{"compound": "Pt6SnPb5", "space_group": "R32", "method": "HSE", "unit cell volume (hexagonal axes) [Å³]": 781.6, "number of formula units Z": 3}
{"compound": "IrSnTe4", "space_group": "P2/m", "method": "r2SCAN+rVV10", "unit cell volume (6 atoms) [Å³]": 163.7}
{"compound": "Hf2Se4BrCl3", "space_group": "P1", "method": "HSE06+D3(BJ)", "unit cell volume [Å³]": 245.3, "number of atoms in the cell": 10}
{"compound": "LiAl7Si2N10", "space_group": "P2_1", "method": "r²SCAN", "unit cell volume (Z = 2) [Å³]": 404.4}
{"compound": "magnesium bromide", "space_group": "P-3m1", "method": "MACE-MPA-0 (a learned potential that was trained on PBE), at its own relaxed structure and not DFT's", "unit cell volume [Å³]": 88.41, "number of formula units Z": 1}
{"compound": "SrSn3S4", "space_group": "R3m", "method": "r2SCAN+rVV10", "unit cell volume (hexagonal axes) [Å³]": 635.5, "number of formula units Z": 3}
{"compound": "SrLuAuSTe2", "space_group": "Cmcm", "method": "PET-OMAD-S+D3(BJ) (machine-learned potential)", "unit cell volume (24 atoms) [Å³]": 590.0, "volume per atom [Å³]": 24.58}
{"compound": "CsKV2N4", "space_group": "I-4m2", "method": "HSE", "unit cell volume [Å³]": 278.1, "number of formula units Z": 2}
{"compound": "SnWO4", "space_group": "Cc", "method": "r²SCAN", "unit cell volume [Å³]": 331.2, "number of formula units Z": 4}
{"compound": "SrCaHgIn7", "space_group": "P4mm", "method": "r²SCAN", "unit cell volume [Å³]": 281.2, "number of atoms in the cell": 10}
{"compound": "Mo2SnC", "space_group": "R3m", "method": "GAM", "unit cell volume (hexagonal axes, 12 atoms) [Å³]": 173.9}
{"compound": "Ta2W2Ru", "space_group": "Fmmm", "method": "SOGGA11", "unit cell volume [Å³]": 331.2, "number of atoms in the cell": 20}
{"compound": "PtTe2", "space_group": "P-3m1", "method": "r2SCAN+rVV10", "unit cell volume (3 atoms) [Å³]": 74.67}
{"compound": "Ca2Ir3Al9", "space_group": "Cmcm", "method": "r²SCAN", "unit cell volume (Z = 4) [Å³]": 940.2, "volume per atom [Å³]": 16.79}
{"compound": "Rb2BaOsO6", "space_group": "R-3", "method": "r²SCAN", "unit cell volume (hexagonal axes, 30 atoms) [Å³]": 528.6}
{"compound": "3R-gallium selenide", "method": "r2SCAN+rVV10", "unit cell volume (hexagonal axes) [Å³]": 294.2, "number of formula units Z": 6}
{"compound": "Fr2Mn2BrCl5", "space_group": "Amm2", "method": "GGA-PBEsol", "remark": "not the ground state", "unit cell volume [Å³]": 583.9, "number of formula units Z": 2}
{"compound": "C3H8ClNO4", "space_group": "P2_1/c", "method": "SCAN+rVV10", "unit cell volume [Å³]": 586.1, "number of atoms in the cell": 68}
{"compound": "CuGaSeTe", "space_group": "I4mm", "method": "rev-vdW-DF2", "unit cell volume [Å³]": 164.0, "number of formula units Z": 2, "volume per atom [Å³]": 20.50}
{"compound": "NH4CdCl3-type strontium hafnium selenide", "method": "r2SCANh", "unit cell volume [Å³]": 518.0, "number of formula units Z": 4}
{"compound": "Ba2IrPtO6", "space_group": "Fm-3m", "method": "MS0", "unit cell volume [Å³]": 538.1, "number of atoms in the cell": 40}
{"compound": "AgCoCl3", "space_group": "C2221", "method": "r2SCAN+rVV10", "unit cell volume [Å³]": 491.4, "number of formula units Z": 4}
{"compound": "RbThZrP3", "space_group": "P2_1/m", "method": "HSEsol", "unit cell volume [Å³]": 306.5, "number of atoms in the cell": 12}
{"compound": "InBN2", "space_group": "Pmn2_1", "method": "DFT-LDA", "unit cell volume (8 atoms) [Å³]": 77.37}
{"compound": "LuRhAl", "space_group": "Pnma", "method": "r²SCAN", "unit cell volume (12 atoms) [Å³]": 217.9}
{"compound": "ErMg2", "space_group": "I4/mmm", "method": "GGA-PBE", "unit cell volume [Å³]": 153.3, "number of formula units Z": 2}
{"compound": "K2SnBr4", "space_group": "C2/m", "method": "GGA-PBEsol", "unit cell volume (14 atoms) [Å³]": 480.0, "volume per atom [Å³]": 34.29}
{"compound": "Cu2Al3", "space_group": "P-3m1", "method": "r²SCAN", "unit cell volume (5 atoms) [Å³]": 72.76}
{"compound": "Pt3Pd3Ag3In2Ga", "space_group": "Cmm2", "method": "GGA-PBEsol", "unit cell volume [Å³]": 382.1, "number of atoms in the cell": 24}
{"compound": "ScInN2", "space_group": "Pmn2_1", "method": "DFT-LDA", "unit cell volume [Å³]": 116.1, "number of atoms in the cell": 8}
{"compound": "Li3InU3Se8", "space_group": "R-3m", "method": "r²SCAN", "unit cell volume (hexagonal axes) [Å³]": 1140, "number of atoms in the cell": 45}
{"compound": "cobalt(III) phosphate", "space_group": "C2/m", "method": "HSE06+D3(BJ)", "unit cell volume [Å³]": 110.6, "number of formula units Z": 2, "volume per atom [Å³]": 9.219}